Calculated properties

1. Y2ZnGe2 (space group C2/m): DFT-r2SCAN elastic constant C46 -8.4 GPa
2. SrMgMnP2O8 (space group P-1): r2SCAN+U elastic constant C45 -4.3 GPa, elastic constant C46 1.3 GPa, elastic constant C56 3.8 GPa
3. USr2Tl3Se6 (space group C2/m): r2SCAN+rVV10 elastic constant C46 9.8 GPa
4. GaZnBa (space group C2/m): DFT-r2SCAN elastic constant C44 7.2 GPa, elastic constant C55 21.3 GPa, elastic constant C66 30.5 GPa, elastic constant C15 -14.1 GPa, elastic constant C25 8.6 GPa, elastic constant C35 -1.0 GPa
5. Zn3NiTi (space group Pm-3m): DFT-r2SCAN elastic constant C11 179 GPa, elastic constant C12 112 GPa, elastic constant C44 110 GPa
6. MnLa2Ge4 (space group Amm2): DFT-r2SCAN elastic constant C55 54.0 GPa, elastic constant C66 42.8 GPa
7. Pd5SnP (space group P4/mmm): DFT-r2SCAN elastic constant C11 223 GPa, elastic constant C12 170 GPa, elastic constant C13 131 GPa, elastic constant C33 234 GPa, elastic constant C44 41.2 GPa, elastic constant C66 65.1 GPa
8. Al3CuCa2 (space group P6_3/mmc): DFT-r2SCAN elastic constant C11 131 GPa, elastic constant C12 31.3 GPa, elastic constant C13 29.5 GPa, elastic constant C33 136 GPa, elastic constant C44 45.5 GPa